DFT results

Ir2Ni in P-3m1, No. 164
functional: r2SCAN meta-GGA
volume: 13 Å³/atom

Ac2MgN2I2 in I4/mmm, No. 139
functional: r²SCAN+rVV10
calculated layer band gap: 1.25 eV
calculated layer least direct gap: 1.79 eV
calculated layer band gap with spin-orbit coupling: 1.27 eV

Pd7ZnSb2As2 in I4/mmm, No. 139
functional: r2SCAN meta-GGA
nearest neighbours (Pd–As): 2.44 Å
nearest neighbours (Pd–Sb): 2.69 Å
nearest neighbours (Pd–Zn): 2.74 Å

Sc4Pt4Sb3Te in P-43m, No. 215, spin-orbit: if heavy
functional: Eliashberg theory (on r²SCAN's linear response, with PBEsol's spin-orbit correction)
superconducting temperature by isotropic Eliashberg theory in r2SCAN, with any correction for spin-orbit coupling: 3.8 K
superconducting temperature by anisotropic Eliashberg theory in r2SCAN, with any correction for spin-orbit coupling: 4.3 K
electron-phonon coupling λ in r2SCAN, with any correction for spin-orbit coupling: 0.73
logarithmic mean energy of the phonons that couple in r2SCAN, with any correction for spin-orbit coupling: 11.7 meV
Sommerfeld coefficient γ in r2SCAN, with any correction for spin-orbit coupling: 27.35 mJ/(mol K²)
London penetration depth without defects in r2SCAN, with any correction for spin-orbit coupling: 129 nm

Rb4IrO4 in C2/m, No. 12
functional: r2SCAN meta-GGA
mean Bader basin volume (Rb): 26.1 Å³
mean Bader basin volume (Ir): 19.7 Å³
mean Bader basin volume (O): 16.8 Å³

Fe2AuAl in P4mm, No. 99
functional: r2SCAN meta-GGA
states at the Fermi level per eV per atom of its element (Fe 3d): 0.37
states at the Fermi level per eV per atom of its element (Au 5d): 0.080
states at the Fermi level per eV per atom of its element (Al 3p): 0.21

Sb4S5 in P2_1, No. 4
functional: PET-OMAD-S+D3(BJ) (machine-learned potential)
volume: 24 Å³/atom

CuCdAlTe3 in Cm, No. 8
functional: r²SCAN and r²SCAN+rVV10
remark: signs depend on the cell's orientation
electrons' part of the Pockels coefficient (r11): -4.19 pm/V
electrons' part of the Pockels coefficient (r33): 2.91 pm/V
electrons' part of the Pockels coefficient (r31): 2.22 pm/V
electrons' part of the Pockels coefficient (r53): 2.24 pm/V
electrons' part of the Pockels coefficient (r21): 2.19 pm/V
electrons' part of the Pockels coefficient (r42): -1.59 pm/V

Nb10Ge7 in P-31m, No. 162
functional: r2SCAN meta-GGA
plasma energy: 2.7 eV
root mean square Fermi speed: 0.30 ×10⁶ m/s
states of both spins at Fermi level: 0.55 per eV per atom
electron phonon coupling lambda: 0.53
transport electron phonon coupling: 0.53
phonon energy below which half of the transport coupling lies: 17 meV

HfTiC in Fmmm, No. 69
functional: HSE06 hybrid DFT
lowest optical phonon at the zone centre (negative if imaginary): 16.22 cm⁻¹

TiSi2(010) (C49 structure) covered by TiN(001)
functional: r²SCAN+rVV10
work of separation: 1.67 J/m²
work of adhesion (at most twice the metal's surface energy): 1.67 J/m²
contact angle: 94 degrees
spacing: 1.90 Å

ScAgHfS4 in Imma, No. 74, on the lattice of ScAgTiS4
functional: DFT (PBEsol)
remark: doubtful: the gap is so narrow that the bands may be crossed or inverted
calculated band gap: 0.1 eV

L12 Mn3Rh, (110) facet, a half-occupied layer of MnRh termination above 2 Mn
functional: r2SCAN meta-GGA
work function: 4.0 eV

FePd6Au2 in C2/m
functional: r2SCAN meta-GGA
states at Fermi level with spin-orbit coupling: 0.59 per eV per atom

MgY2GaO in P4/mmm, No. 123
functional: DFT (PBEsol)
energy of formation: -1.4 eV/atom

LiI7 in P-1, No. 2
functional: r²SCAN+rVV10
nearest neighbours (Li–I): 2.71 Å
nearest neighbours (I–I): 2.80 Å

C12H10CrO3S in P2_1, No. 4
functional: r²SCAN+rVV10
energy of formation: -0.2 eV/atom

ZnIn4P4S in R3m, No. 160, p-type transport
functional: HSE06 + spin-orbit coupling
Seebeck coefficient at 300 K (doping 1e+18 per cm³): 449 μV/K
Seebeck coefficient at 300 K (doping 1e+19 per cm³): 259 μV/K
Seebeck coefficient at 300 K (doping 1e+20 per cm³): 121 μV/K

Ti3TaFe in C2/m, No. 12
functional: r2SCAN meta-GGA
elastic constant (C44): 55.5 GPa
elastic constant (C55): 67.1 GPa
elastic constant (C66): 40.6 GPa
elastic constant (C15): -2.0 GPa
elastic constant (C25): -8.0 GPa
elastic constant (C35): 16.7 GPa

Mn3O4F2 in C2/m
functional: r²SCAN+U
hole mass (along a): 1.9 m_e
hole mass (along b): 4.4 m_e
hole mass (along c): 13 m_e

Zn15Hf16TiO48 in P1, No. 1
functional: HSE06 hybrid DFT
calculated band gap: 1.3 eV

CrFeNi in I4mm, No. 107
functional: r2SCAN meta-GGA
mean Bader basin volume (Cr): 10.8 Å³
mean Bader basin volume (Fe): 12.0 Å³
mean Bader basin volume (Ni): 12.9 Å³

La2Pt2Ga in C2/c
functional: r2SCAN meta-GGA
quadrupole coupling size (Ga): 4.74 MHz
highest NQR line (Ga): 2.52 MHz

Na5CeO4 in C2/m, No. 12
functional: r²SCAN+U
wavelength (dip in reflectance): 470 nm
reflectance (dip in reflectance): 6 %

CdHgZn2S4 in I-4, No. 82, on the lattice of CdHgZn2Se4
functional: Stillinger-Weber (force field)
remark: without LO-TO splitting
top optical phonon: 397 cm-1

RhAu5Zn6 in Immm, No. 71
functional: r2SCAN meta-GGA
unscreened plasma energy of free electrons: 7.00 eV
least unscreened plasma energy over polarisations: 6.34 eV
plasmonic quality −ε1/ε2 at 633 nm: 1.3
sunlight absorbed by an opaque piece: 24 %
daylight through a 10 nm film: 35 %
width of hyperbolic range: 0.00 eV

C14H14IN3O2 in P-1
functional: r²SCAN+rVV10
mean electron mass: 3.10 m_e

AgIr(SO4)2 in C2/m, No. 12, interstitial H atom
functional: r²SCAN with HSE06 band edges
remark: further charges may be stable
zero phonon line (hole capture at charge -1): 1.87 eV
relaxation energy (hole capture at charge -1): 0.84 eV
emission peak if radiative (hole capture at charge -1): 1.04 eV
emission width at 300 K (hole capture at charge -1): 0.52 eV

TaSe2/ML PdS2 contact
functional: r²SCAN+rVV10
unrelaxed work of separation: 0.286 J/m²
spacing: 3.17 Å
work function of the contact: 5.60 eV
change of vacuum level on adding the sheet: -0.159 eV

InAlO3 in Pnma, at 300 K
functional: r2SCAN meta-GGA
frequency below which heat is carried (50%): 74 cm-1
frequency below which heat is carried (90%): 313 cm-1

Zn2OF2 in Ibam, No. 72
functional: r2SCAN meta-GGA
field gradient Vzz (Zn): 5.89 ×10²¹ V/m²
field gradient's asymmetry (Zn): 0.48
quadrupole coupling size (Zn): 17.4 MHz
highest NQR line (Zn): 5.01 MHz
field gradient Vzz (O): -2.69 ×10²¹ V/m²
field gradient's asymmetry (O): 0.48

melt-quenched amorphous (HfO2)0.565(WO3)0.305(La2O3)0.13
functional: r²SCAN+rVV10
remark: a learned potential made the glass; this method failed its lab check; its conductivities tend to be low
Allen-Feldman thermal conductivity at 300 K: 0.658 W/(m K)
thermal diffusivity at 300 K: 0.292 mm²/s